DFT results

According to MACE-MPA-0+D3(BJ) (machine-learned potential), trigonal VBr₂ in P-3m1 has a unit cell volume (3 atoms) of 75.38 Å³.
According to r2SCAN+SOC, cubic OsPdP in F-43m has a unit-cell volume of 173.4 Å³, a number of formula units Z of 4 and a volume per atom of 14.45 Å³.
At the r2SCAN+SOC level, tetragonal Ca₃Ag₂Zn in P4/mmm shows a cell volume of 149.1 Å³, a number of atoms in the cell of 6 and a volume per atom of 24.85 Å³.
According to HSE06 hybrid DFT, orthorhombic YCoAl₂ in Cmcm has a unit-cell volume (16 atoms) of 279.6 Å³.
According to r2SCAN meta-GGA, LuMn2Ge2 in I4/mmm has a unit cell volume of 175.3 Å³ and a number of atoms in the cell of 10.
According to r2SCAN meta-GGA, tetragonal Mn₃FeIrPd₃ in P4mm has a volume of the conventional unit cell (Z = 1) of 114.3 Å³.
According to r2SCAN meta-GGA, orthorhombic Na₂CaCl₄ in Cmmm has a volume of the conventional unit cell (14 atoms) of 364.3 Å³.
At the r2SCAN meta-GGA level, trigonal InPbGaF₆ in P312 shows a cell volume V of 163.6 Å³ and a number of formula units Z of 1.